DFT results

We ran GGA-PBEsol on LaRh (Cmcm) and found that its cell volume V is 180.9 Å³, its number of formula units Z is 4 and its volume per atom is 22.61 Å³.
When TaB (No. 62) is calculated with r²SCAN, the cell volume V is 89.92 Å³ and the number of formula units Z is 4.
We ran MS2 on NaLiNb₂O₆ (No. 146) and found that its unit cell volume (hexagonal axes) is 346.8 Å³, its number of formula units Z is 3 and its volume per atom is 11.56 Å³.
When Sr₂InAuN₂ (No. 99) is calculated with GGA-PBEsol, the unit cell volume is 112.8 Å³, the number of atoms in the cell is 6 and the volume per atom is 18.80 Å³.
When Sr₃HfRu₂O₉ (No. 164) is calculated with SevenNet-0 (machine-learned potential), the volume of the conventional unit cell (15 atoms) is 196.1 Å³ and the volume per atom is 13.07 Å³.
When Lu₃N₂ (No. 164) is calculated with PET-OMAD-S (machine-learned potential), the unit-cell volume (Z = 1) is 79.86 Å³ and the volume per atom is 15.97 Å³.
When WNbSSe3 (C2/m) is calculated with rev-vdW-DF2, the volume of the unit cell is 494.1 Å³ and the number of formula units Z is 4.
We ran PET-MAD-S 1.6 (machine-learned potential) on Hg2BiI (R3m) and found that its unit-cell volume (hexagonal axes, 12 atoms) is 481.5 Å³.
We ran PBE+D3(BJ) on MoReS₄ (No. 8) and found that its unit cell volume (Z = 2) is 204.1 Å³.
We ran GGA-PBEsol on Ti4TaV3Mn2 (Amm2) and found that its volume of the conventional unit cell is 282.0 Å³ and its number of atoms in the cell is 20.
We ran revTPSS on Sc₂Y (No. 139) and found that its volume of the conventional unit cell (Z = 2) is 159.0 Å³.
When PbAl₂O₄ (No. 40) is calculated with r²SCAN, the unit cell volume (Z = 4) is 398.2 Å³.
We ran HSE on wurtzite-stannite Ag₂HgGeS₄ and found that its cell volume V is 373.9 Å³ and its number of atoms in the cell is 16.
When Ag₃VTe₄ (No. 215) is calculated with GGA-PBEsol, the volume of the unit cell (Z = 1) is 246.4 Å³.
When RhAu₂Zn₈ (No. 12) is calculated with r²SCAN, the unit cell volume is 337.9 Å³, the number of atoms in the cell is 22 and the volume per atom is 15.36 Å³.
When Cd₃S₂Se (No. 156) is calculated with GGA-PBE, the cell volume V (6 atoms) is 162.4 Å³ and the volume per atom is 27.06 Å³.